Calculated properties

Compound & Symmetry & Method & Result \\
\hline
cubic Th$_2$PoTe & Fm$\bar{3}$m, #225 & DFT-r2SCAN & conventional cell volume 477.4 Å³; number of atoms in the cell 16 \\
tetragonal Al$_2$Rh$_3$Ti & P4/nmm, #129 & r2SCAN-L & conventional cell volume (12 atoms) 167.0 Å³ \\
orthorhombic SnIrCuSe$_4$ & Imma, #74 & DFT-r2SCAN & conventional cell volume 613.4 Å³; number of atoms in the cell 28; volume per atom 21.91 Å³ \\
NbPt & P4/nmm & DFT-PBEsol & conventional cell volume 65.77 Å³; number of formula units Z 2 \\
rhombohedral Ba$_8$SbP$_3$Br$_4$ & R$\bar{3}$m, #166 & r2SCAN+rVV10 & conventional cell volume (hexagonal axes, 48 atoms) 1829 Å³ \\
rhombohedral SnInNi$_2$O$_6$ & R3, #146 & DFT-r2SCAN & conventional cell volume (hexagonal axes) 324.9 Å³; number of atoms in the cell 30 \\
tetragonal ZnCaAsN & P4/nmm, #129 & DFT-r2SCAN & conventional cell volume 137.6 Å³; number of atoms in the cell 8 \\
monoclinic silver(II) oxide & - & r2SCAN+U & conventional cell volume (8 atoms) 108.2 Å³; volume per atom 13.53 Å³ \\
PbTe & P63mc & rev-vdW-DF2 & conventional cell volume (Z = 4) 294.7 Å³ \\
MgBe2N2 & P-3m1 & DFT-HSE06 & conventional cell volume (Z = 1) 37.60 Å³ \\
tetragonal CuFe & P4/mmm, #123 & PET-OMat-S (machine-learned potential) & conventional cell volume 23.64 Å³; number of formula units Z 1 \\
Ag3O & P-31m & DFT-PBEsol & conventional cell volume (8 atoms) 118.1 Å³ \\
monoclinic AgYS$_2$ & C2, #5 & PET-OMAD-S+D3(BJ) (machine-learned potential) & conventional cell volume (Z = 2) 162.9 Å³; volume per atom 20.37 Å³ \\
monoclinic C$_5$FeO$_5$ & C2/c, #15 & rVV10 & conventional cell volume 666.8 Å³; number of formula units Z 4 \\
rhombohedral PtNi & R$\bar{3}$m, #166 & MEAM (force field) & conventional cell volume (hexagonal axes, Z = 3) 79.17 Å³ \\
B1 zinc sulfide & - & DFT-PBEsol & conventional cell volume (8 atoms) 126.3 Å³ \\
trigonal SnVTe$_4$ & P$\bar{3}$m1, #164 & PBE+D3(BJ) & conventional cell volume 326.9 Å³; number of formula units Z 2 \\
orthorhombic GaSc$_3$YN$_5$ & Imm2, #44 & DFT-HSE06 & conventional cell volume 233.7 Å³; number of formula units Z 2 \\
cubic AlPdMgLi & F$\bar{4}$3m, #216 & DFT-r2SCAN & conventional cell volume 242.4 Å³; number of atoms in the cell 16 \\
Ge2SeS & P21/m & r2SCAN+rVV10 & conventional cell volume (8 atoms) 178.9 Å³ \\
face-centered cubic rhodium & - & DFT (LDA) & conventional cell volume 53.19 Å³; number of atoms in the cell 4 \\
WCo5Pt6 & Cmmm & r2SCAN+rVV10 & conventional cell volume (24 atoms) 325.4 Å³ \\
trigonal Al$_2$SSe$_2$ & P$\bar{3}$m1, #164 & rev-vdW-DF2 & conventional cell volume 104.3 Å³; number of formula units Z 1 \\
rhombohedral TiZr$_3$N$_4$ & R$\bar{3}$m, #166 & DFT (LDA) & conventional cell volume (hexagonal axes) 265.0 Å³; number of formula units Z 3 \\